DFT results

| Compound | Symmetry | Functional | Isochoric heat capacity at 298 K from r2SCAN harmonic lattice dynamics [J/(mol K)] |
|---|---|---|---|
| Ti$_3$PtC | R$\bar{3}$c | r2SCAN, harmonic, at constant volume | 103.5 |
| Li$_2$AgGa$_2$ | R$\bar{3}$m | r2SCAN, harmonic, at constant volume | 113.5 |
| SrRhSb | Pnma | r2SCAN+rVV10, harmonic, at constant volume | 72.6 |
| SmNbB$_4$ | P6/mmm | r2SCAN, harmonic, at constant volume | 99.0 |